Within hybrid DFT (HSE06), the trigonal AlHgSCl (11-20) surface (P3m1) (9.1 Å film) is found to have a surface ionization potential (IP) of 5.70 eV.
Within DFT (r2SCAN), tetragonal Hf-Mn-Ir compound Hf2MnIr (P4/mmm) is found to have a DOS at the Fermi level (SOC included) of 0.28 per eV per atom and a SOC-corrected cohesive energy of 6.01 eV per atom.
orthorhombic CuThKPo3 (Cmcm) was studied in r²SCAN+rVV10, where its bulk modulus B_0 equals 26 GPa.
Within DFT (r2SCAN), hexagonal Eu-Au compound EuAu5 (P6/mmm) is found to have an imaginary part of the interband dielectric function at 3 eV of 7.4 and an imaginary part of the interband dielectric function at 5 eV of 5.2.
tetragonal Ta-Ni-Ga compound Ta4NiGa (I422) was studied in DFT (r2SCAN), where its ⟨V_Bader⟩(Ta) equals 16.6 Å^3, its ⟨V_Bader⟩(Ni) equals 15.0 Å^3 and its ⟨V_Bader⟩(Ga) equals 15.5 Å^3.
Within DFT (r2SCAN), rhombohedral magnesium zinc oxide Mg3Zn4O7 (R3m) (+3% biaxial strain in the (0001) plane) is found to have a lowest q = 0 optical phonon frequency ν_opt (minus sign if imaginary) of 51.30 cm⁻¹, a one-third of the trace of the high-frequency dielectric tensor of 3.690 and a n_avg (long-wavelength limit, mean over directions) of 1.921.
Within DFT (r2SCAN), orthorhombic indium gallium arsenide In2GaAs3 (Immm) is found to have an E_form of -0.10 eV per atom.
Within DFT (r2SCAN), rhombohedral Li7SbO6 (R3) is found to have an E_form of -2.07 eV per atom.
CoTi2S4 (C2/m) (at 2 GPa) was studied in DFT (r2SCAN), where its mean density of states in a window of roughly ±0.2 eV centred on E_F equals 0.579 states/eV per atom.
Within DFT (r2SCAN), tetragonal Ho-Fe-Al compound HoFe4Al8 (I4/mmm) is found to have an avg. Bader charge (Ho) of 1.44 e, an avg. Bader charge (Fe) of -1.98 e and an avg. Bader charge (Al) of 0.81 e.
Within DFT (r2SCAN), orthorhombic CrSc2TeO8 (Cmmm) is found to have a Sc-projected ⟨ω_ph⟩ of 280 cm⁻¹, a Cr-projected ⟨ω_ph⟩ of 310 cm⁻¹, a Te-projected ⟨ω_ph⟩ of 250 cm⁻¹ and an O-projected ⟨ω_ph⟩ of 451 cm⁻¹.
Within r²SCAN with HSE06 band edges, RhSi on AlGaN2(000-1) (remark: this method failed its lab check) is found to have a φ_Bn of 1.54 eV and a φ_Bp of 2.65 eV.
Within DFT (r2SCAN), trigonal Y-Ag-Ga-Al compound YAgGa2Al2 (P-3m1) is found to have a real part of the dielectric function at 633 nm of -1.8 and an ε_2 at 633 nm of 27.
Within DFT (r2SCAN), orthorhombic barium yttrium copper sulfide BaYCuS3 (Cmcm) is found to have a calculated density of 4.61 g/cm3, a formation energy with respect to competing phases of -59 meV atom⁻¹ and a cohesive energy (E_coh) of 5.14 eV per atom.
Within DFT (r2SCAN), Cd4HgTe5 (R3m) (+1.5% shear strain between [11-20] and [0001]) is found to have a lowest q = 0 optical phonon frequency ν_opt (minus sign if imaginary) of 17.71 cm⁻¹.
a P63mc magnesium telluride (11-20)/Pnma strontium metavanadate (101) junction was studied in r²SCAN+rVV10, where its work of separation W_sep equals 0.67 J m⁻², its closest atomic contact across the interface equals 2.00 Å and its interfacial dipole equals 1.91 eV.
Electrons in Zn2InSbO6 (R3) was studied in HSE06+SOC, where its Seebeck coefficient S at T = 600 K and doping concentration 1e+18 cm⁻³ equals -403 μV K⁻¹, its Seebeck coefficient S at T = 600 K and doping concentration 1e+19 cm⁻³ equals -212 μV K⁻¹ and its Seebeck coefficient S at T = 600 K and doping concentration 1e+20 cm⁻³ equals -70 μV K⁻¹.
Within r²SCAN+rVV10 shifted to the HSE06 gap, triclinic lithium lead thorium chloride Li2PbThCl8 (P-1) is found to have a refractive index n at 32° from [010] (λ = 589 nm) of 1.78, a refractive index at 589 nm in a direction 43° from the a axis of 1.86 and a refractive index at 589 nm at 24° to the c axis of 1.87.
rhombohedral yttrium iridium oxide Y6IrO12 (R-3) was studied in PBEsol+U, where its static dielectric constant ε_0 equals 20.1.
Within DFT-PBEsol, cubic lutetium aluminum nitride Lu3AlN (Pm-3m) is found to have an E_form of -1.00 eV per atom.
A chlorine interstitial (Cl_{i}) in In40O60 glass (mean over sites, Fermi level at the valence band's top, against Cl2 molecules) was studied in DFT (r2SCAN) (remark: the same calculation in HSE06 failed its lab check; a learned potential made the glass), where its defect formation energy (q = +1) equals 0.59 eV, its defect formation energy (q = 0) equals 1.49 eV and its defect formation energy (q = -1) equals 1.91 eV.
Within r²SCAN+rVV10, monoclinic ThCs2Br2Cl4 (C2/m) is found to have an avg. Bader charge (Cs) of 0.88 e, an avg. Bader charge (Th) of 2.55 e, an avg. Bader charge (Br) of -0.69 e and an avg. Bader charge (Cl) of -0.73 e.
monoclinic W-Pd-Pt compound WPd2Pt2 (C2/m) was studied in DFT (r2SCAN), where its shear modulus equals 103 GPa, its elastic modulus equals 274 GPa, its Poisson's ratio σ equals 0.33, its calculated density equals 17.4 g/cm3, its bulk modulus equals 262 GPa and its universal elastic anisotropy index equals 0.65.
F on S's site in Cu2BeSiS4 (I-42m) (in the growth that favours it most) was studied in r²SCAN with HSE06 band edges, where its energy of formation for net charge +1 with the electron chemical potential at the VBM equals 1.04 eV, its energy of formation for net charge -1 with the electron chemical potential at the VBM equals 3.11 eV, its energy of formation for net charge -2 with the electron chemical potential at the VBM equals 6.08 eV and its energy of formation for net charge -3 with the electron chemical potential at the VBM equals 8.93 eV.
Within DFT (r2SCAN), hexagonal tantalum vanadium boride Ta3VB8 (P6/mmm) is found to have a number of 5d electrons per tantalum atom in filled states of 3.9, a centre of gravity of the occupied Ta 5d states with respect to the Fermi energy of -5.06 eV, a number of 3d electrons per vanadium atom in filled states of 3.9, a centre of gravity of the occupied V 3d states with respect to the Fermi energy of -3.32 eV, a number of 2p electrons per boron atom in filled states of 2.5 and a centre of gravity of the occupied B 2p states with respect to the Fermi energy of -6.71 eV.
Within DFT-PBEsol, a vanadium dopant on a tungsten site (6-fold site) in trigonal Mo4W2C5Si (P3m1) (16.7% V) is found to have a mean density of states in a window of roughly ±0.4 eV centred on E_F of 0.373 states/eV per atom.
tetragonal V-W-Ru compound V5WRu4 (P4/mmm) was studied in MACE-MPA-0 (machine-learned potential), where its cell volume per atom equals 13.9 A^3/atom.
Within DFT (r2SCAN), tetragonal Na7O2BrCl2 (I4/mmm) is found to have a conduction-band effective mass of 0.39 mₑ.
Interstitial Mg in SrMg2As2 (P-3m1) (in the growth that favours it most) was studied in r²SCAN+rVV10 with HSE06 band edges (remark: further charges may be stable), where its energy of defect formation with the Fermi level at the gap centre equals 0.95 eV.
tetragonal Mo-Ru compound Mo3Ru (P4/mmm) was studied in revTPSS, where its mean density of states in a window of roughly ±0.2 eV centred on E_F equals 1.177 states/eV per atom and its Fermi velocity averaged over the Fermi surface equals 3.487 10⁵ m/s.
rhombohedral potassium niobate (R3m) was studied in hybrid DFT (HSE06) (remark: doubtful), where its harmonic mean of the directional hole effective masses equals 1.637 mₑ.
Within r²SCAN+D3(BJ)-ATM, O substituting for N in TiTaN (P3m1) (1 in 9) is found to have a mean density of states in a window of roughly ±0.4 eV centred on E_F of 0.332 states/eV per atom.